Calculated properties

TaW2 in Fmmm
functional: r²SCAN
volume of the conventional unit cell (Z = 4): 197.6 Å³

RuGa in R-3m
functional: PET-OMAD-S (machine-learned potential)
volume of the conventional unit cell (hexagonal axes, 6 atoms): 80.04 Å³

Cd2Zn3S5 in I-4m2
functional: GGA-PBEsol
volume of the conventional unit cell: 425.4 Å³
number of formula units Z: 2

PSbSiZn in I212121
functional: HSE06
volume of the conventional unit cell (16 atoms): 368.9 Å³

SrHfPt in P4/nmm
functional: r²SCAN
volume of the conventional unit cell: 162.9 Å³
number of atoms in the cell: 6

FGaHfN2 in P-6m2
functional: r2SCAN+rVV10
volume of the conventional unit cell: 60.10 Å³
number of formula units Z: 1
volume per atom: 12.02 Å³

FeRuSi4 in R-3m
functional: MACE-MPA-0 (machine-learned potential)
volume of the conventional unit cell (hexagonal axes): 255.4 Å³
number of formula units Z: 3

Al6Rh5Ru in Cmmm
functional: WC
volume of the conventional unit cell (Z = 2): 318.2 Å³